* Cs$_2$SCl$_4$ [I4/mmm, no. 139]: r²SCAN+rVV10 shifted to the HSE06 gap onset of direct absorption at 1 per μm 4.55 eV, calculated onset above band gap 1.00 eV, onset of direct absorption at 10 per μm 4.58 eV, direct absorption at 589 nm 0.00 per μm, efficiency of an ideal solar cell 0.5 μm thick by direct absorption 0.2 %
* C$_{17}$H$_{13}$BrN$_4$O$_2$S [P$\bar{1}$, no. 2]: r²SCAN+rVV10 shifted to the HSE06 gap onset of direct absorption at 1 per μm 3.48 eV, calculated onset above band gap 0.01 eV, onset of direct absorption at 10 per μm 3.51 eV, direct absorption at 589 nm 0.00 per μm, efficiency of an ideal solar cell 0.5 μm thick by direct absorption 1.4 %
* Mo$_2$BiF$_{11}$ [Ibam, no. 72]: r²SCAN+U shifted to the HSE06 gap onset of direct absorption at 1 per μm 3.72 eV, calculated onset above band gap 0.86 eV, onset of direct absorption at 10 per μm 5.04 eV, direct absorption at 589 nm 0.00 per μm, efficiency of an ideal solar cell 0.5 μm thick by direct absorption 1.5 %
* γ-Ca$_2$SiO$_4$ [Pnma, no. 62]: r²SCAN shifted to the HSE06 gap onset of direct absorption at 1 per μm 6.50 eV, calculated onset above band gap 0.57 eV, onset of direct absorption at 10 per μm 7.39 eV, direct absorption at 589 nm 0.00 per μm, efficiency of an ideal solar cell 0.5 μm thick by direct absorption 0.0 %
* SrNiO3 [P63mc]: r²SCAN+U shifted to the HSE06 gap onset of direct absorption at 1 per μm 3.50 eV, calculated onset above band gap 0.44 eV, onset of direct absorption at 10 per μm 3.69 eV, direct absorption at 589 nm 0.00 per μm, efficiency of an ideal solar cell 0.5 μm thick by direct absorption 1.2 %
* ZrIn$_2$F$_{11}$ [Ibam, no. 72]: r²SCAN shifted to the HSE06 gap onset of direct absorption at 1 per μm 3.12 eV, calculated onset above band gap 0.11 eV, onset of direct absorption at 10 per μm 3.35 eV, direct absorption at 589 nm 0.00 per μm, efficiency of an ideal solar cell 0.5 μm thick by direct absorption 3.1 %
* KZr2(AsO4)3 [R-3c]: r²SCAN shifted to the HSE06 gap onset of direct absorption at 1 per μm 6.55 eV, calculated onset above band gap 0.27 eV, onset of direct absorption at 10 per μm 6.80 eV, direct absorption at 589 nm 0.00 per μm, efficiency of an ideal solar cell 0.5 μm thick by direct absorption 0.0 %
* K6HBr5 [C2/m]: r²SCAN+rVV10 shifted to the HSE06 gap onset of direct absorption at 1 per μm 4.96 eV, calculated onset above band gap 0.16 eV, onset of direct absorption at 10 per μm 5.18 eV, direct absorption at 589 nm 0.00 per μm, efficiency of an ideal solar cell 0.5 μm thick by direct absorption 0.0 %
* Cs2CdBr2Cl2 [I4/mmm]: r²SCAN+rVV10 shifted to the HSE06 gap onset of direct absorption at 1 per μm 4.40 eV, calculated onset above band gap 0.34 eV, onset of direct absorption at 10 per μm 5.16 eV, direct absorption at 589 nm 0.00 per μm, efficiency of an ideal solar cell 0.5 μm thick by direct absorption 0.0 %
* β-B$_6$O: r²SCAN shifted to the HSE06 gap onset of direct absorption at 1 per μm 4.69 eV, calculated onset above band gap 1.92 eV, onset of direct absorption at 10 per μm 5.44 eV, direct absorption at 589 nm 0.00 per μm, efficiency of an ideal solar cell 0.5 μm thick by direct absorption 0.3 %
* NASICON-type NaSn$_2$P$_3$O$_{12}$ [R$\bar{3}$c, no. 167]: r²SCAN shifted to the HSE06 gap onset of direct absorption at 1 per μm 6.54 eV, calculated onset above band gap 1.18 eV, onset of direct absorption at 10 per μm 7.07 eV, direct absorption at 589 nm 0.00 per μm, efficiency of an ideal solar cell 0.5 μm thick by direct absorption 0.0 %
* Na5NbO5 [C2/c]: r²SCAN shifted to the HSE06 gap onset of direct absorption at 1 per μm 4.38 eV, calculated onset above band gap 0.20 eV, onset of direct absorption at 10 per μm 5.52 eV, direct absorption at 589 nm 0.00 per μm, efficiency of an ideal solar cell 0.5 μm thick by direct absorption 0.0 %
* PuYCaO$_6$ [P$\bar{3}$1c, no. 163]: r²SCAN shifted to the HSE06 gap onset of direct absorption at 1 per μm 3.27 eV, calculated onset above band gap 0.09 eV, onset of direct absorption at 10 per μm 3.57 eV, direct absorption at 589 nm 0.00 per μm, efficiency of an ideal solar cell 0.5 μm thick by direct absorption 2.3 %
* BiTl$_3$Cl$_6$ [P4$_2$/m, no. 84]: r²SCAN+rVV10 shifted to the HSE06 gap onset of direct absorption at 1 per μm 3.77 eV, calculated onset above band gap 0.25 eV, onset of direct absorption at 10 per μm 4.15 eV, direct absorption at 589 nm 0.00 per μm, efficiency of an ideal solar cell 0.5 μm thick by direct absorption 0.3 %
* Tb$_5$O$_{10}$Se$_2$Cl$_3$ [C2/m, no. 12]: r²SCAN shifted to the HSE06 gap (remark: 4f levels left out) onset of direct absorption at 1 per μm 5.72 eV, calculated onset above band gap 0.33 eV, onset of direct absorption at 10 per μm 5.96 eV, direct absorption at 589 nm 0.00 per μm, efficiency of an ideal solar cell 0.5 μm thick by direct absorption 0.0 %
* Lu$_{13}$Gd$_3$O$_{24}$ [C2, no. 5]: r²SCAN shifted to the HSE06 gap onset of direct absorption at 1 per μm 5.29 eV, calculated onset above band gap 0.06 eV, onset of direct absorption at 10 per μm 6.38 eV, direct absorption at 589 nm 0.00 per μm, efficiency of an ideal solar cell 0.5 μm thick by direct absorption 0.0 %
* TlK$_2$I$_3$ [Immm, no. 71]: r²SCAN+rVV10 shifted to the HSE06 gap onset of direct absorption at 1 per μm 4.04 eV, calculated onset above band gap 0.03 eV, onset of direct absorption at 10 per μm 4.10 eV, direct absorption at 589 nm 0.00 per μm, efficiency of an ideal solar cell 0.5 μm thick by direct absorption 0.0 %
* C$_{15}$H$_{20}$N$_2$O$_3$ [Cc, no. 9]: r²SCAN+rVV10 shifted to the HSE06 gap onset of direct absorption at 1 per μm 4.55 eV, calculated onset above band gap 0.01 eV, onset of direct absorption at 10 per μm 4.58 eV, direct absorption at 589 nm 0.00 per μm, efficiency of an ideal solar cell 0.5 μm thick by direct absorption 0.0 %
* TaZrBiO$_6$ [P$\bar{3}$1c, no. 163]: r²SCAN shifted to the HSE06 gap with spin–orbit coupling onset of direct absorption at 1 per μm 3.34 eV, calculated onset above band gap 0.40 eV, onset of direct absorption at 10 per μm 4.08 eV, direct absorption at 589 nm 0.00 per μm, efficiency of an ideal solar cell 0.5 μm thick by direct absorption 1.8 %
* orthorhombic CaCsI$_3$ [Pnma, no. 62]: r²SCAN+rVV10 shifted to the HSE06 gap onset of direct absorption at 1 per μm 5.24 eV, calculated onset above band gap 0.12 eV, onset of direct absorption at 10 per μm 5.44 eV, direct absorption at 589 nm 0.00 per μm, efficiency of an ideal solar cell 0.5 μm thick by direct absorption 0.0 %
* CoTiTeO6 [P-31c]: r²SCAN+U shifted to the HSE06 gap onset of direct absorption at 1 per μm 3.71 eV, calculated onset above band gap 0.24 eV, onset of direct absorption at 10 per μm 3.80 eV, direct absorption at 589 nm 0.00 per μm, efficiency of an ideal solar cell 0.5 μm thick by direct absorption 0.6 %
* TiZrPb$_2$O$_6$ [Cm, no. 8]: r²SCAN shifted to the HSE06 gap onset of direct absorption at 1 per μm 3.93 eV, calculated onset above band gap 0.04 eV, onset of direct absorption at 10 per μm 4.61 eV, direct absorption at 589 nm 0.00 per μm, efficiency of an ideal solar cell 0.5 μm thick by direct absorption 0.1 %
* C8H4Br3N [P21/c]: r²SCAN+rVV10 shifted to the HSE06 gap onset of direct absorption at 1 per μm 3.92 eV, calculated onset above band gap 0.06 eV, onset of direct absorption at 10 per μm 3.92 eV, direct absorption at 589 nm 0.00 per μm, efficiency of an ideal solar cell 0.5 μm thick by direct absorption 0.1 %
* CaAl$_2$O$_7$B$_2$ [R32, no. 155]: r²SCAN shifted to the HSE06 gap onset of direct absorption at 1 per μm 6.82 eV, calculated onset above band gap 0.31 eV, onset of direct absorption at 10 per μm 8.31 eV, direct absorption at 589 nm 0.00 per μm, efficiency of an ideal solar cell 0.5 μm thick by direct absorption 0.0 %